Simulation summary

Calculations on Li4MoO5 [P-1, No. 2] with r²SCAN yield a unit cell volume (20 atoms) of 175.4 Å³.